Simulation summary

Crystal; Symmetry; Case; Functional; Remark; Result
InSbS4; I-4, tetragonal; -; r²SCAN+rVV10; -; computed band-gap energy 2.10 eV
La3Mo14O30; P1, triclinic; -; r²SCAN+U; -; "largest local moment 1.66 Bohr magnetons; J_s 0.00 T; energy change from FM to the most stable non-FM ordering -72 meV per magnetic atom"
InGaThCl6; P-31c, trigonal; -; r²SCAN+rVV10; -; "electric field gradient (EFG) V_zz at chlorine nuclei -3.46 ×10²¹ V/m²; Cl quadrupolar asymmetry parameter η_Q 0.37; modulus of the chlorine nuclear quadrupole coupling e²Qq/h 6.83 MHz; highest-frequency Cl NQR line 3.49 MHz"
LiBa2ReN4; P21/m; Mg on Li's site; r²SCAN with HSE06 band edges; -; donor level (0/1+) below E_c 0.05 eV
C6H16Cl2N2Pd; Cc; -; HSE06; -; "computed minimum direct band gap 4.13 eV; computed E_g (with SOC) 4.03 eV"
CuFe5O8; F-43m; -; HSE06; -; "high-frequency relative permittivity 7.02; optical index n 2.65; optical birefringence 0.000; reflectance R (hν < E_g) 0.204; α_e 23.9 Å³ per formula unit"
Sc2GeO2; I4/mmm, tetragonal; (103) facet; r²SCAN; perhaps lowered by a distortion; surface energy σ 0.63 J/m2
HfPt8Cu2; C2/m, monoclinic; -; r²SCAN; -; "electric field gradient (EFG) V_zz at copper nuclei 0.95 ×10²¹ V/m²; Cu quadrupolar asymmetry parameter η_Q 0.80"
Na3Sc3HfO8; R-3m, rhombohedral; -; r²SCAN; -; "DOS effective mass m_d* of the conduction band 1.2 mₑ; CB effective density of states at 300 K 3.4e+19 cm^-3; energy separation to the next conduction band 0.18 eV; hole effective mass 3.3 mₑ; hole DOS mass m_dh 12 mₑ; 300 K effective density of valence-band states N_V 1.1e+21 cm^-3"
InGa2AlAs2P2; P2, monoclinic; -; HSE12; -; computed band-gap energy 2.00 eV
MnFe3Si4; R3, rhombohedral; -; v2-sregTM; -; "density of states within about 0.4 eV of the Fermi energy 0.654 states/eV per atom; spin polarisation in the vicinity of the Fermi level -25.79 %; highest spin magnetic moment among all atomic sites 0.785 Bohr magnetons"
Cs2KInBr2Cl2; P2/m, monoclinic; -; HLE16; -; "average high-frequency dielectric constant 2.364; long-wavelength refractive index n_∞ averaged over polarisation directions 1.537"
HfZrMo; I4mm, tetragonal; -; r²SCAN; -; computed E_g (with SOC) 0.00 eV
Ba2Cu2HfSe5; C2/m; -; r²SCAN+rVV10; -; "modulus of the copper nuclear quadrupole coupling e²Qq/h 8.38 MHz; highest-frequency Cu NQR line 4.19 MHz; electric field gradient (EFG) V_zz at hafnium nuclei -18.1 ×10²¹ V/m²; Hf quadrupolar asymmetry parameter η_Q 0.39; modulus of the hafnium nuclear quadrupole coupling e²Qq/h 1472 MHz; highest-frequency Hf NQR line 311 MHz"
CaMg4Pd15; P4/mmm, tetragonal; -; r²SCAN; -; "bare Drude plasma energy 4.78 eV; smallest principal value of unscreened ħω_p 4.38 eV; plasmonic quality factor −ε_1/ε_2 at 633 nm 0.25; solar absorptance of an opaque sample 35 %; VLT (10 nm film) 26 %; spectral width of the indefinite-permittivity range 0.00 eV"
Lu3SeP2; Immm, orthorhombic; -; PBEsol; -; bulk modulus B_0 96 GPa